Simulation summary

La$_3$RuAl$_3$Ge$_2$ (P-62m, no. 189) | r²SCAN | reflectivity (450 nm) 53 % | reflectivity (550 nm) 51 % | reflectivity (633 nm) 48 % | reflectivity (650 nm) 48 %
Ca$_4$SnS$_5$ (I4, no. 79) | r²SCAN | E(VB) − E(VB−1) 2.02 eV
LaZrCu (100) surface (Cmcm, no. 63), 10.1 Å film | GGA-PBEsol | work function φ 3.37 eV
Ta$_3$W$_2$V (P4/mmm, no. 123) | HSE03 | volume per atom 16.5 Å³ per atom
ZrTiRh$_4$Zn$_2$ (P4/mmm, no. 123) | r²SCAN | Im ε$_{inter}$ at ħω = 0.5 eV 59 | Im ε$_{inter}$ at ħω = 0.75 eV 60 | Im ε$_{inter}$ at ħω = 1 eV 45 | Im ε$_{inter}$ at ħω = 1.25 eV 38 | Im ε$_{inter}$ at ħω = 1.5 eV 30 | Im ε$_{inter}$ at ħω = 2 eV 16
RbLiHfS$_3$ (Cmcm, no. 63), hydrogen at an interstitial site, in the growth that favours it most | r2SCAN with HSE06 band edges | formation energy ΔE$_f$ with the Fermi level at the center of the bandgap 1.15 eV
Ba2LuAsO6 (Fm-3m) | r2SCAN-L | volume per atom 13.6 Å³ per atom
AgBO2 (C2/m) | GGA-PBEsol | ε$_s$ 6.8
Pd$_6$BiSb (P4/mmm, no. 123) | r²SCAN | plasma energy 4.32 eV | rms Fermi velocity ⟨v_F²⟩^(1/2) 3.60 ×10⁵ m/s | product of resistivity and mean free path 11.3 ×10⁻¹⁶ Ω m² | minimum plasma frequency 3.99 eV | ħω_p (max) 4.48 eV | product of bulk resistivity and mean free path (ρ$_{0λ}$) along the optimal axis 10.7 ×10⁻¹⁶ Ω m²
BaMg$_2$PtAg (I4mm, no. 107) | r²SCAN | 11 component of the elastic stiffness tensor in Voigt notation 73.6 GPa | 12 component of the elastic stiffness tensor in Voigt notation 31.8 GPa | 13 component of the elastic stiffness tensor in Voigt notation 41.1 GPa | 33 component of the elastic stiffness tensor in Voigt notation 73.5 GPa | 44 component of the elastic stiffness tensor in Voigt notation 20.4 GPa | 66 component of the elastic stiffness tensor in Voigt notation 21.1 GPa
CaFe$_2$I$_8$ (C2/m, no. 12) | r2SCAN+U+rVV10 | hole effective mass along b 1.3 m₀ | effective mass of holes at 2° to the ab-plane normal 8.0 m₀ | hole effective mass at 2° from the a axis 20 m₀
La$_5$AuSe$_8$ (I-4, no. 82) | r2SCAN+rVV10 | average La Bader charge 1.82 e | average Au Bader charge 0.13 e | average Se Bader charge -1.15 e